DFT results

According to PET-MAD-S 1.6 (machine-learned potential), Zr2NbN3 (P-6m2) has a cell volume V of 71.41 Å³ and a number of atoms in the cell of 6. According to PET-OMAD-S (machine-learned potential), Ba2S3Sr (#71) has a cell volume (Z = 2) of 361.8 Å³. At the r2SCAN level, Co6IrTa (#123) (remark: doubtful) shows a volume of the unit cell of 95.98 Å³ and a number of atoms in the cell of 8. At the revTPSS level, H6KRuY (#216) shows a unit cell volume (36 atoms) of 380.4 Å³.